Computed values

- Cs2ReO3Cl3 in Pnma, no. 62: r2SCAN+rVV10 bulk modulus 19 GPa
- dolomite CaMg(CO3)2: HSE06 calculated least direct gap 7.68 eV
- Sr2MgSbO6 in Fm-3m, no. 225: r2SCAN nearest neighbours (Sb–O) 1.96 Å, nearest neighbours (Mg–O) 2.03 Å, nearest neighbours (Sr–O) 2.83 Å
- Hf5Fe4Pt in P4/mmm, no. 123: r2SCAN+SOC orbital moments (spins along b, Pt) 0.024 μB, orbital moments (spins along a, Pt) 0.017 μB
- NaHf2VF11 in C2/m, no. 12: r2SCAN+U electron density of states mass 13 m_e, effective density of conduction states at 300 K 1.1e+21 per cm³, distance to the next conduction band of its spin 0.00 eV, hole density of states mass 31 m_e, effective density of valence states at 300 K 4.4e+21 per cm³, distance to the next valence band of its spin 0.00 eV
- Sr3V2O8 in C2, no. 5, (100) slab, 8.7 Å thick layer: PBEsol surface energy 0.70 J/m2
- alpha-MnF4, absolute temperature 300 K: r2SCAN+U median speed (heat carriers along the worst direction) 1.7 km/s, median lifetime (heat carriers along the worst direction) 14 ps
- FeSi-type RhSi, negative charge carriers (e⁻): r2SCAN+SOC (remark: The undoped crystal's own electrons and holes change the coefficient by 10 μV/K or more up to 10²⁰ per cm³ at 300 K, up to 10²¹ at 600 K and up to 10²¹ at 900 K, and the second set's often at heavier doping and lower temperature too. Those values, of which some even have their sign reversed, hang on the overlap, and on giving electrons and holes the same relaxation time. HSE06 gives these bands no gap) Seebeck coefficient at 300 K (doping 1e+18 per cm³) 15 μV/K, Seebeck coefficient at 300 K (doping 1e+19 per cm³) 15 μV/K, Seebeck coefficient at 300 K (doping 1e+20 per cm³) 12 μV/K, Seebeck coefficient at 300 K (doping 1e+21 per cm³) -22 μV/K